First-principles data

Ca2Pd2Cd in Immm, element: Cd / r²SCAN, harmonic / square root of the one-axis MSD of cadmium atoms at 298 K calculated with the r²SCAN functional: 0.109 Å